Simulation summary

Calculations on the 189Os Mössbauer parameters of MnIn2OsO8 [Cmmm] with DFT (r2SCAN) yield an Os isomer shift relative to a ¹⁸⁹Ir source of -1.79 mm/s.

With DFT (r2SCAN), we obtain for the 189Os Mössbauer parameters of DyOsB4 [Pbam] an Os isomer shift relative to a ¹⁸⁹Ir source of 0.13 mm/s.

With DFT (r2SCAN), we obtain for the 189Os Mössbauer parameters of Ag3OsBr2F6 [C2/m] an Os isomer shift relative to a ¹⁸⁹Ir source of 0.29 mm/s.

With DFT (r2SCAN), we obtain for the 189Os Mössbauer parameters of CeOsSi3 [I4mm] an Os isomer shift relative to a ¹⁸⁹Ir source of -0.48 mm/s.

Calculations on the 189Os Mössbauer parameters of OsCl2F3 [P-1] with r²SCAN+rVV10 yield an Os isomer shift relative to a ¹⁸⁹Ir source of 0.21 mm/s.

With DFT (r2SCAN), we obtain for the 189Os Mössbauer parameters of Fr3Os2O8 [R-3m] an Os isomer shift relative to a ¹⁸⁹Ir source of -2.01 mm/s.